Al2GeTe (I-42d); r2SCAN+rVV10; rms vibrational amplitude of aluminum along a single axis at T = 0 K 0.056 Å; rms vibrational amplitude of germanium along a single axis at T = 0 K 0.044 Å; rms vibrational amplitude of tellurium along a single axis at T = 0 K 0.039 Å
monoclinic Cs3 F6 Rh1 (C2/m); TM (remark: doubtful: it includes the strain energy of another functional's geometry); formation enthalpy -2.5 eV atom⁻¹
monoclinic neodymium magnesium titanate (P21/c); r2SCAN; mean net atomic charge of Nd from Bader analysis 2.20 e; mean net atomic charge of Mg from Bader analysis 1.75 e; mean net atomic charge of Ti from Bader analysis 2.32 e; mean net atomic charge of O from Bader analysis -1.41 e
tetragonal Nb1 Ti1 Zn2 (P4/mmm), -2% uniaxial strain along [100]; r2SCAN (remark: without LO-TO splitting); highest Γ-point phonon frequency 299 cm⁻¹
cubic Fe1 Ge1 Mn2 (F-43m); r2SCAN; imaginary part of the interband dielectric function at 3 eV 16; imaginary part of the interband dielectric function at 5 eV 11
hexagonal In1 N2 Zr3 (P63/mmc); r2SCAN+D3(BJ)-ATM; DOS near EF (about ±0.4 eV) 0.468 states/eV per atom
Li3FeAl2O6 (I-42d), neutral O vacancy, O-rich; r2SCAN+U; formation energy 5.9 eV
cubic potassium fluoride (Fm-3m); r2SCAN shifted to the HSE06 gap; direct-transition absorption onset at α = 10 × 10⁴ cm⁻¹ 8.98 eV; absorption coefficient at 589 nm from direct transitions 0.00 per μm; maximum theoretical PV efficiency for a 0.5-micrometer-thick absorber (direct absorption only) 0.0 %
Hf12N13 (P31m); r2SCAN; V/N 12 Å³/atom
monoclinic titanium trisulphide (P21/m); r2SCAN; DOS effective mass of electrons mde 1.19 m_0; DOS effective mass md* for holes 1.56 m_0; minimum energy separation to the next conduction band for states near the CBM 0.34 eV; effective electron mass mn* in the direction of lowest mass 0.42 m_0; largest principal value of the conduction-band effective mass tensor 2.92 m_0; magnitude of the exchange splitting of the conduction band edge 0.00 eV
orthorhombic C2 Ni3 Ta6 V3 (Imm2); r2SCAN; density of electronic states at εF 0.71 per eV per atom
cubic bismuth orthosilicate (I-43d); r2SCAN; largest thickness-shear coupling k² 0.1 %; maximum e31,f of a clamped film 0.09 C m⁻²; largest piezoelectric energy harvesting (PEH) figure of merit 0.1 GPa